Simulation summary

HfZrN₂ (P4/nmm); r²SCAN; volume of the conventional unit cell: 94.62 Å³; number of formula units Z: 2; volume per atom: 11.83 Å³
LaAuZnP₂ (P3m1); AM05; volume of the conventional unit cell (Z = 1): 101.2 Å³
Mo₄RuCo (R3̄m); PET-OMat-S (machine-learned potential); volume of the conventional unit cell (hexagonal axes): 295.7 Å³; number of formula units Z: 3; volume per atom: 16.43 Å³
LaY₄Au₅ (P4/mmm); PET-OMat-S (machine-learned potential); volume of the conventional unit cell: 240.8 Å³; number of formula units Z: 1; volume per atom: 24.08 Å³
Tl₂SnCl₅F (I4mm); r²SCAN+rVV10; volume of the conventional unit cell: 463.0 Å³; number of formula units Z: 2; volume per atom: 25.72 Å³
Fe₄SbAs (Imma); SCAN+rVV10 (remark: doubtful); volume of the conventional unit cell: 356.3 Å³; number of atoms in the cell: 24
Ge₃Sn (P2₁/m); PET-OMAD-S (machine-learned potential); volume of the conventional unit cell: 205.2 Å³; number of atoms in the cell: 8; volume per atom: 25.64 Å³
HfIn₂ (P4/mmm); HSEsol; volume of the conventional unit cell (3 atoms): 68.38 Å³; volume per atom: 22.79 Å³
brookite TiO2 (Pbca); GGA-PBE; volume of the conventional unit cell (24 atoms): 264.4 Å³
K2Pt (Fm-3m); DFT-LDA; volume of the conventional unit cell (Z = 4): 383.3 Å³; volume per atom: 31.94 Å³
La₃Pt₃InGaSn (Pm); MACE-MPA-0 (machine-learned potential); volume of the conventional unit cell: 211.9 Å³; number of atoms in the cell: 9; volume per atom: 23.55 Å³
apatite Ca₅(PO₄)₃F; HSE; volume of the conventional unit cell (Z = 2): 527.5 Å³
CuGa₂AsS₂ (I4̄m2); PET-MAD-S 1.6 (machine-learned potential); volume of the conventional unit cell: 241.2 Å³; number of formula units Z: 2
MgSb₂O₆ (P3̄1m); r²SCAN; volume of the conventional unit cell (Z = 1): 105.0 Å³
CoAg (P4/mmm); GGA-PBEsol; volume of the conventional unit cell: 27.29 Å³; number of formula units Z: 1
Sc₂InGaN₄ (Imm2); HSE; volume of the conventional unit cell: 445.4 Å³; number of formula units Z: 4; volume per atom: 13.92 Å³
half-Heusler HfCoBi (F-43m); r²SCAN+rVV10; volume of the conventional unit cell (12 atoms): 229.3 Å³; volume per atom: 19.11 Å³
Cd₂Zn₂S₃Se (P3m1); GGA-PBE; volume of the conventional unit cell: 191.7 Å³; number of formula units Z: 1; volume per atom: 23.96 Å³
KMg₄Sb₃ (P4/mmm); MS0; volume of the conventional unit cell: 247.0 Å³; number of atoms in the cell: 8
NbCuSi2 (P4/nmm); r²SCAN; volume of the conventional unit cell (Z = 2): 111.6 Å³; volume per atom: 13.95 Å³
Mo₂GaC (R3m); optPBE-vdW; volume of the conventional unit cell (hexagonal axes): 161.5 Å³; number of atoms in the cell: 12
Ho₃PON₄ (I4/mcm); r²SCAN; volume of the conventional unit cell: 418.0 Å³; number of formula units Z: 4; volume per atom: 11.61 Å³
BaMnF₄ (Cmc2₁); RPBE; volume of the conventional unit cell (24 atoms): 422.4 Å³
Zr₂Ga (I4/mcm); PBE0; volume of the conventional unit cell: 244.0 Å³; number of atoms in the cell: 12